Computed values

Calculations on monoclinic CsYGeS3 (P2_1/m, No. 11) with r²SCAN+rVV10 shifted to the HSE06 gap yield a calculated onset above band gap of 0.15 eV, an onset of direct absorption at 10 per μm of 2.67 eV, a direct absorption at 589 nm of 3.9 per μm and an efficiency of an ideal solar cell 0.5 μm thick by direct absorption of 21.6 %.
Calculations on rhombohedral InGa2BSb4 (R3m, No. 160) with PBEsol yield a bulk modulus of 55 GPa.
When LiAg (CsCl type, Pm-3m) is measured, the density is 5.99 g/cm³. With r2SCAN, we obtain for tetragonal LiAg (I4_1/amd, No. 141) (remark: elastically unstable) a density of 5.80 g/cm³.
With r2SCAN, we obtain for orthorhombic Hf6Rh5Pd (Immm, No. 71) a reflectance (450 nm) of 29 %, a reflectance (550 nm) of 41 %, a reflectance (633 nm) of 60 % and a reflectance (650 nm) of 61 %.
With r2SCAN, we obtain for orthorhombic Na3CrN3 (Cmc2_1, No. 36) a nearest neighbours (Cr–N) of 1.68 Å and a nearest neighbours (Na–N) of 2.38 Å.
Calculations on KHgF3(110) grown on cubic ZrO2(110) with r²SCAN+rVV10 with HSE06 band edges yield a valence offset (film less substrate) of 0.39 eV and a conduction offset (film less substrate) of -2.44 eV.
With HSE06, we obtain for trirutile Ta2VO6 ((001)-plane biaxial strain: +1%) (remark: not the ground state) a calculated band gap of 1.07 eV.
Calculations on orthorhombic Sc3AlC3 (Pmma, No. 51) with r2SCAN yield an interband ε2 (0.5 eV) of 29, an interband ε2 (0.75 eV) of 27, an interband ε2 (1 eV) of 21, an interband ε2 (1.25 eV) of 18, an interband ε2 (1.5 eV) of 14 and an interband ε2 (2 eV) of 11.